Task: estimate the r²SCAN+rVV10 result for orthorhombic Sr₂Ta₂O₇(010) covered by monoclinic Sb₂AsS₂(201̄).
Answer: ideal work of separation 0.51 J/m², closest atomic contact across the interface 2.99 Å and dipole potential step across the interface -0.49 eV

Q: What does r²SCAN+rVV10 give for Cmcm ScGe(111) on Pmn21 Te2SO7(010) (remark: this method failed a lab check: work of separation)?
A: The ideal work of separation is 0.634 J/m².

Task: estimate the r²SCAN+rVV10 result for Pt₃Sn(111) on top of Sc₂Si₂O₇(111) (remark: this method failed a lab check: a work of adhesion's change between two substrates).
Answer: ideal work of separation 0.82 J/m², work of adhesion (limited to the metal's work of cohesion) 0.82 J/m² and θc 121 deg

Task: estimate the r²SCAN+rVV10 result for rhombohedral TlErS₂(0001) covered by rhombohedral TlBiS₂(0001).
Answer: ideal work of separation 0.667 J/m², closest atomic contact across the interface 3.16 Å and dipole potential step across the interface 0.207 eV

Task: estimate the r²SCAN+rVV10 result for Rh(001) on top of polar orthorhombic hafnia-structured HfO₂(100) (remark: this method failed a lab check: a work of adhesion's change between two substrates).
Answer: ideal work of separation 1.88 J/m², work of adhesion (limited to the metal's work of cohesion) 1.88 J/m² and θc 113 deg

Q: What does r²SCAN+rVV10 give for hexagonal TaB₂(101̄1) covered by CsCl-type PrCd(110)?
A: The ideal work of separation is 2.45 J/m², the closest atomic contact across the interface is 2.48 Å and the ΔΦ (PrCd relative to TaB₂) is -1.31 eV.

Q: What does r²SCAN+rVV10 give for Pnnm CrB4(001) on P-3m1 PtSe2(0001)?
A: The ideal work of separation is 1.13 J/m², the closest atomic contact across the interface is 2.11 Å and the ΔΦ (CrB₄ relative to PtSe₂) is -0.25 eV.

Q: What does r²SCAN+rVV10 give for Tl(0001) on CaCO3(10−14) (calcite structure) (remark: this method failed a lab check: a work of adhesion's change between two substrates)?
A: The ideal work of separation is 0.340 J/m², the work of adhesion (limited to the metal's work of cohesion) is 0.336 J/m² and the θc is 106 deg.

Task: estimate the r²SCAN+rVV10 result for Ir(001) on top of YAlO₃(100) (remark: this method failed a lab check: a work of adhesion's change between two substrates).
Answer: ideal work of separation 1.66 J/m², work of adhesion (limited to the metal's work of cohesion) 1.66 J/m² and θc 122 deg

Q: What does r²SCAN+rVV10 give for cubic SnTe(110) covered by hexagonal Dy(101̄1) (remark: this method failed a lab check: work of separation)?
A: The ideal work of separation is 2.16 J/m².

Task: estimate the r²SCAN+rVV10 result for K(110) on top of AlN(101̄0) (remark: this method failed its lab check).
Answer: ideal work of separation 0.86 J/m², work of adhesion (limited to the metal's work of cohesion) 0.26 J/m² and θc 0 deg

Task: estimate the r²SCAN+rVV10 result for P-62m TaN(10-10) on Pm-3n W(110).
Answer: ideal work of separation 5.25 J/m², closest atomic contact across the interface 1.97 Å and ΔΦ (TaN relative to W) 0.68 eV

Task: estimate the r²SCAN+rVV10 result for orthorhombic CaTiO₃(001) covered by rutile IrO₂(100) (remark: this method failed a lab check: work of separation).
Answer: ideal work of separation 2.45 J/m²

Task: estimate the r²SCAN+rVV10 result for Ca(001) on top of NaCl(110) (remark: this method failed a lab check: a work of adhesion's change between two substrates).
Answer: ideal work of separation 0.450 J/m², work of adhesion (limited to the metal's work of cohesion) 0.451 J/m² and θc 100 deg

Q: What does r²SCAN+rVV10 give for R3m InSe(0001) on Pmmn CrSBr(001)?
A: The ideal work of separation is 0.20 J/m², the closest atomic contact across the interface is 3.64 Å and the dipole potential step across the interface is -0.03 eV.

Task: estimate the r²SCAN+rVV10 result for cubic Ge(110) covered by cubic NaCl(100), lattice match 2.
Answer: ideal work of separation 0.226 J/m², closest atomic contact across the interface 3.04 Å and dipole potential step across the interface -0.342 eV